DFT results

cubic TiRuAl2 (F-43m) was studied in HSE06 hybrid DFT, where its conventional cell volume equals 225.9 Å³ and its number of formula units Z equals 4.